1. cubic Mg₃BeC₂ (Pn3̄m): GGA-PBEsol (remark: doubtful: the cell and its end members may not have kept one structure) energy of mixing from Mg2C and Be2C in the Fm-3m structure 243.4 meV/atom